According to r²SCAN, GaNi6Ta in P-6m2, #187 has a states at the Fermi level per eV per atom of its element (Ta 5d) of 0.50, a states at the Fermi level per eV per atom of its element (Ni 3d) of 0.37, a states at the Fermi level per eV per atom of its element (Ga 4s) of 0.016 and a states at the Fermi level per eV per atom of its element (Ga 4p) of 0.24.
According to r2SCAN+U, MnAgO2 in Cmcm, #63 has an elastic constant (C11) of 280 GPa, an elastic constant (C12) of 57.5 GPa, an elastic constant (C13) of 90.2 GPa, an elastic constant (C22) of 135 GPa, an elastic constant (C23) of 73.5 GPa and an elastic constant (C33) of 365 GPa.
At the HSE06 + spin-orbit coupling level, electrons as charge carriers in AlNi2Zr2Sb in I-42d, #122 shows a Seebeck coefficient at 300 K (doping 1e+18 per cm³) of -519 μV/K, a Seebeck coefficient at 300 K (doping 1e+19 per cm³) of -327 μV/K, a Seebeck coefficient at 300 K (doping 1e+20 per cm³) of -156 μV/K and a Seebeck coefficient at 300 K (doping 1e+21 per cm³) of -39 μV/K.
According to r²SCAN, KPO2NH in R-3, #148 has a volume of 13.0 Å³/atom.
At the r²SCAN level, RuSc3C4 in Immm, #71 shows a unscreened plasma energy of free electrons of 2.96 eV, a least unscreened plasma energy over polarisations of 1.74 eV, a lowest plasmon of 10.85 eV, a sunlight absorbed by an opaque piece of 53 %, a daylight through a 10 nm film of 28 % and a width of hyperbolic range of 0.11 eV.
At the r2SCAN+rVV10 level, amorphous LaAlO3 (remark: a learned potential made the glass) shows a density of 4.98 g/cm³.
According to r²SCAN, the (10-10) surface of CsH in P63/mmc (14.9 Å film) has a surface energy of 0.19 J/m2.
According to r²SCAN, BaHgZnF6 in P312 has a field gradient Vzz (Ba) of -3.31 ×10²¹ V/m², a field gradient's asymmetry (Ba) of 0.00, a quadrupole coupling size (Ba) of 18.9 MHz, a highest NQR line (Ba) of 9.45 MHz, a field gradient Vzz (Zn) of 0.195 ×10²¹ V/m² and a field gradient's asymmetry (Zn) of 0.00.
According to r²SCAN, a neutral vacant O site in Ta7LuO19 in P-6c2, #188 (4h site at (1/3, 2/3, 0.17), O-rich conditions) has a unrelaxed formation energy of 5.53 eV and a change of net moment of 0.0 μB.
At the HSE level, Sc4Se3STe2 in C2, #5 shows a calculated band gap of 1.46 eV.
According to GGA-PBEsol, chalcopyrite ZnGeSb2 (-1.5% isotropic strain within the (001) plane) has a volume of 27.7 Å³/atom.
According to r2SCAN+rVV10, an AgLaOS(001)/InGaN2(100) [wurtzite (11-20)] stack has a work of separation of 2.20 J/m², a shortest distance across of 2.16 Å and an interface dipole of -0.19 eV.
According to r2SCAN with HSE06's shift, melt-quenched amorphous GeSe (atomic ratio Ge:Se = 6:94) (remark: a learned potential made the glass; this method failed a lab check: Tauc gap, between like materials) has a calculated Tauc gap of 1.505 eV.
At the r²SCAN level, TaNd3O7 in Cmcm, #63 shows a formation energy of -3.58 eV/atom.
At the r2SCAN+rVV10 level, CuSr2O2IBr in I4mm, #107 shows a nearest neighbours (Cu–O) of 2.00 Å, a nearest neighbours (Sr–O) of 2.58 Å, a nearest neighbours (Cu–Br) of 3.04 Å and a nearest neighbours (Sr–I) of 3.33 Å.
According to r2SCAN+D3(BJ), SnZrRa2O6 in Fm-3m, #225 (-1% isotropic strain within the (001) plane) has a mean electronic relative permittivity of 4.369, a long-wavelength refractive index (mean over directions) of 2.090 and a birefringence (extraordinary less ordinary index) of 0.000.
According to r²SCAN, Al2PSb in R3m (at 1 GPa) has a lowest optical phonon at the zone centre (negative if imaginary) of 45.78 cm⁻¹, a mean lattice thermal conductivity at 300 K of 25.39 W/(m K), a lattice thermal conductivity across the c axis at 300 K of 30.98 W/(m K) and a mean lattice thermal conductivity at 300 K with a single isotope of each element of 25.68 W/(m K).
According to r²SCAN, PtSrGe in P213, #198 has a plasma energy of 2.7 eV, a root mean square Fermi speed of 0.61 ×10⁶ m/s, a coupling weighted logarithmic mean phonon energy of 11 meV, a coupling weighted root mean square phonon energy of 15 meV, a lambda times mean square phonon energy of 43 meV² and a phonon energy below which half of lambda lies of 12 meV.
At the r2SCAN+rVV10 level, Cu3AsP in P-3m1, #164 shows an energy above competing phases of 33 meV/atom and a states at Fermi level of 0.43 per eV per atom.
According to r²SCAN, OsNaO3 in Pnma, #62 has a net magnetic moment of 0.00 μB/atom.
At the HSE level, Zr2MnIr2NiAl2 in P-4m2 shows a volume of 14.9 Å³/atom.
According to r²SCAN, Ni2TiMg in P4/mmm, #123 has a states at the Fermi level of 0.72 per eV per atom.
At the r²SCAN level, IrSi on Si(110), with segregated C shows an interface energy of 1.18 J/m².
At the r2SCAN+rVV10 level, a LiH(100)/tetragonal HfO2(001) stack shows a work of separation of 0.72 J/m², a shortest distance across of 1.84 Å and an interface dipole of -1.47 eV.
According to r²SCAN, In2Pd8Ge in Immm, #71 has a quadrupole coupling size (Ge) of 44.6 MHz and a highest NQR line (Ge) of 7.28 MHz.
At the rMS-RPBEl level, InAlBP3 in P3m1 (remark: doubtful: it includes the strain energy of another functional's geometry) shows a formation energy of -0.09 eV/atom.
According to r2SCAN+U, V2TiNa2O6 in C2/m, #12 has an electron mass (along b) of 1.5 m_e, an electron mass (at 7° from the normal to the bc plane) of 2.9 m_e and an electron mass (at 7° from c) of 8.9 m_e.
According to r²SCAN, NiSc3Ge2 in Pnma, #62 has a states at the Fermi level per eV per atom of its element (Sc 3d) of 0.64, a states at the Fermi level per eV per atom of its element (Ni 3d) of 0.32, a states at the Fermi level per eV per atom of its element (Ge 4s) of 0.007 and a states at the Fermi level per eV per atom of its element (Ge 4p) of 0.19.
At the r²SCAN level, OsScGe2 in Pbam, #55 shows a states at the Fermi level per eV per atom of its element (Sc 3d) of 0.42, a states at the Fermi level per eV per atom of its element (Os 5d) of 0.59, a states at the Fermi level per eV per atom of its element (Ge 4s) of 0.020 and a states at the Fermi level per eV per atom of its element (Ge 4p) of 0.16.
According to r²SCAN, CuRu2Y3 in P4/mmm, #123 has a states at the Fermi level per eV per atom of its element (Y 4d) of 0.47, a states at the Fermi level per eV per atom of its element (Ru 4d) of 0.47 and a states at the Fermi level per eV per atom of its element (Cu 3d) of 0.096.
According to evGW0@r2SCAN, GeZr2TiO8 in Cmm2, #35 has a calculated smallest direct gap of 4.263 eV.
At the r²SCAN level, Ag2Ga2S3Te in C2 shows a formation energy of -0.55 eV/atom.